Computed values

Within r²SCAN, harmonic, intermetallic Au4Cd in I4/m is found to have an upper limit of the r2SCAN phonon spectrum of 144 cm⁻¹, a min. cell-doubling phonon freq. (r2SCAN, imaginary as negative) of 35 cm⁻¹, a ratio of upper to lower edge energy of the lowest-energy phonon gap with the r2SCAN meta-GGA (taken as 1 if gapless) of 1, a one-dimensional root-mean-square displacement of gold at 0 K from r2SCAN of 0.03736 Å, a mean vibration frequency of gold atoms with the r²SCAN meta-GGA of 74 cm⁻¹ and a ⟨F⟩_Au (r²SCAN) of 75 N/m.

Within r2SCAN, YIrP2 (yttrium iridium phosphide) in I-4m2 is found to have a lowest zone-centre optic mode frequency (negative when imaginary) of 125.5 cm⁻¹.

The (120) surface of Ni5ZrO4(BO3)2 in Pmc21 was studied in HSE06, as a correction to r²SCAN+U+rVV10, where its surface ionisation potential at the HSE06 level equals 5.40 eV and its electron affinity χ of the lowest-energy surface calculated with HSE06 equals 2.51 eV.

Hg3ZnTe4 (mercury zinc telluride) in I-42m was studied in r²SCAN+rVV10, where its density equals 7.43 g/cm3, its signed distance to the hull of all other phases (positive above) equals 4 meV/atom and its E_coh equals 1.99 eV atom⁻¹.

Ba4CoS5 in Pmc21 was studied in r2SCAN, where its volume per atom equals 29.4 Å^3/atom.

Within r²SCAN+rVV10, C14H16N4O3 in P-1 is found to have an E above hull of 162 meV/atom, an E_coh of 4.92 eV atom⁻¹ and a density of 1.55 g/cm3.

Within r2SCAN, an iodine-for-selenium substitution (ISe) in a sheet of InGaSeTe (1 in 9) (remark: doubtful) is found to have a net spin magnetic moment per cell of 0.499 Bohr magnetons and a maximum spin magnetic moment on a single atom of 0.023 Bohr magnetons.

Within r²SCAN+rVV10, Fm-3m Cu(100) on P-421c Pd4S(001) is found to have a work per unit area to separate the interface into two free surfaces of 3.66 J/m2, a minimum interfacial distance of 2.45 Å and a contact potential difference Φ(Cu) − Φ(Pd4S) of -0.199 eV.

Within HSE06, K2TeSe3 in P21/c is found to have a computed band gap of 2.55 eV.

Within r2SCAN, CuGa2S4 (copper gallium sulfide) in P-42m is found to have a net magnetization of 0.00 Bohr magnetons per atom.

Within vdW-DF2, a neutral iridium vacancy defect (VIr) in intermetallic IrSn4 in C2/m (30-atom cell, Ir-rich) (remark: doubtful: it includes the strain energy of another functional's geometry) is found to have an energy of formation of 0.82 eV.

Within r²SCAN+D3(BJ)-ATM, C6H4BrNO in P21 is found to have a directionally averaged hole effective mass (harmonic mean) of 3.786 m_0.

Within r²SCAN+rVV10 shifted to the HSE06 gap, LiPaBr6 (lithium protactinium bromide) in C2 is found to have a n(0) of 1.97, an optical dielectric constant of 3.87, an index of refraction at 589 nm of 2.05, a Δn(λ → ∞) of 0.024, a birefringence at 589 nm of 0.030 and a V-number of 15.

intermetallic AgSn in Cmcm was studied in r2SCAN, where its intensity reflection coefficient at 450 nm equals 73 %, its intensity reflection coefficient at 550 nm equals 75 %, its intensity reflection coefficient at 633 nm equals 75 % and its intensity reflection coefficient at 650 nm equals 76 %.

Within r2SCAN, NaSrCaSiO4F in P21/c is found to have a volume per atom of 13.7 Å^3/atom.

intermetallic HfNbCr4 in F-43m (+1.5% biaxial strain in the (110) plane) was studied in PBEsol (remark: without LO-TO splitting), where its maximum zone-center phonon frequency (no LO-TO splitting) equals 385 cm⁻¹.

Within PET-OMat-S (machine-learned potential), intermetallic WMo7 in I4/mmm is found to have a lowest zone-centre optic mode frequency (negative when imaginary) of 132.0 cm⁻¹.

Sr2IrGaN (strontium iridium gallium nitride) in P4/mmm was studied in r2SCAN, where its formation energy from the elements equals -0.56 eV atom⁻¹.

Within PBEsol, RaO (radium oxide) in Fm-3m is found to have a cell parameter a of 5.674 Å, a density of 8.801 g/cm3, a mean nearest-neighbour (NN) spacing of 2.837 Å and a minimum Ra–neighbor distance d_min of 2.837 Å.

SnSe2 (tin selenide) in R-3m was studied in r²SCAN+rVV10, where its splitting of the top two valence bands equals 0.23 eV.

K2NdTbSe4 (potassium neodymium terbium selenide) in P2/m was studied in r²SCAN+rVV10, where its splitting of the top two valence bands equals 0.00 eV.

Within r2SCAN, a neutral S vacancy in Sc2O2S in P63/mmc (S-rich) is found to have an E_f (unrelaxed) of 4.44 eV and a change in net magnetisation of 0.0 Bohr magnetons.

Within r2SCAN, ErFeC (erbium iron carbide) in P42/mmc is found to have a bulk modulus of 124 GPa.

YSeS in Pmmm (1 + 1 superlattice) was studied in MACE-MPA-0 (machine-learned potential), where its formation energy from the elements equals -1.62 eV atom⁻¹.

intermetallic CaSc2Ga6 in P6/mmm was studied in r2SCAN, where its shortest Ga–Ga distance equals 2.42 Å, its shortest Sc–Ga bond length equals 3.03 Å and its shortest Ca–Ga bond length equals 3.06 Å.

Pt3Pb2Se2 (platinum lead selenide) in Cmcm was studied in r2SCAN, where its volume per atom equals 23.1 Å^3/atom.

Within r²SCAN with HSE06 band edges, interstitial Al in GaAl2N3 in Cm (in the growth that favours it most) (remark: further charges may be stable) is found to have a ΔH_f (E_F = E_VBM + E_g/2) of 6.79 eV.

Ca3BiP (calcium bismuth phosphide) in R-3c was studied in r²SCAN+rVV10 shifted to the HSE06 gap, where its computed energy difference ΔE (absorption onset minus band gap) equals 0.17 eV, its energy at which direct absorption first reaches 10 per micrometre equals 1.94 eV, its 589 nm absorption coefficient due to k-conserving transitions equals 13 per μm and its ideal solar conversion efficiency of a 0.5 micron thick PV cell without phonon-assisted absorption equals 27.9 %.

intermetallic ZrNiRhPt in Pmmm was studied in r2SCAN, where its density of states at the Fermi level with spin-orbit coupling equals 0.47 per eV per atom and its cohesive energy including spin-orbit coupling equals 5.95 eV atom⁻¹.

An aluminum-for-silicon substitution (AlSi) in sillenite Bi12SiO20 was studied in HSE06 (remark: further charges may be stable), where its (-/+) CTL above the VBM equals 0.40 eV and its (-/+) CTL below the CBM equals 3.21 eV.

BC2N in R3m was studied in r2SCAN, where its net magnetization equals 0.00 Bohr magnetons per atom.

Within r²SCAN+rVV10, LiCdSI in R3m is found to have a volume per atom of 27.5 Å^3/atom.